First-principles data

Within r²SCAN, trigonal Al₆GaCu₁₀ in #162 is found to have a λ at the reflectance dip of 620 nm and a minimum reflectance of the dip of 61 %.

trigonal Eu₈C₄N₇I₉ in #156 was studied in r2SCAN+rVV10, where its me* (DOS) equals 2.0 m₀, its effective density of states in the conduction band at 300 K equals 6.9e+19 per cm³, its splitting between the lowest CB and the next like-spin CB equals 0.00 eV, its exchange splitting between the conduction band minima of the two spin channels equals 0.32 eV, its density-of-states mass md* for holes equals 31 m₀ and its effective density of states in the valence band at 300 K equals 4.2e+21 per cm³.

Within r2SCAN+rVV10, triclinic GaGdBa₂S₅ in #2 is found to have a band center ε_4s − E_VBM of occupied Ga states of -7.52 eV, an electron occupation of the 4p subshell per gallium atom of 1.8, an electron occupation of the 3p subshell per sulfur atom of 5.0 and a band center ε_3p − E_VBM of occupied S states of -1.56 eV.

P(Si) in orthorhombic SiSeS in #65 was studied in r2SCAN+rVV10 with HSE06 band edges, where its full width at half maximum of the emission band at 300 K for hole capture at charge 0 equals 0.53 eV.

CsGdCdSe3 in Cmcm was studied in r2SCAN+rVV10, where its magnetization M equals 0.00 μB/atom.

MgAg2GeSSe3 in Cm was studied in r²SCAN, where its computed electronic band gap equals 0.73 eV.

Within r²SCAN, CaLaO(BO3) in Pnma (at 300 K) is found to have a median heat-carrier speed in the least thermally conductive direction of 2.2 km s⁻¹.

monoclinic In₅Bi₃S₁₂ in #12 was studied in r²SCAN, where its bulk-to-shear modulus ratio equals 1.98, its P-wave velocity VP equals 3.69 km s⁻¹, its sound velocity vT (shear mode) equals 2.03 km s⁻¹, its average speed of sound equals 2.26 km s⁻¹, its Debye temperature equals 235 K and its minimum lattice contribution to the thermal conductivity equals 0.52 W/m·K.